LaScNi2Ge2 in P-3m1; r2SCAN; V_zz(La): -5.64 ×10²¹ V/m²; EFG asymmetry (La): 0.00; magnitude of the La quadrupole coupling constant: 28.1 MHz; frequency of the uppermost La NQR line: 6.02 MHz; V_zz(Sc): 1.83 ×10²¹ V/m²; EFG asymmetry (Sc): 0.00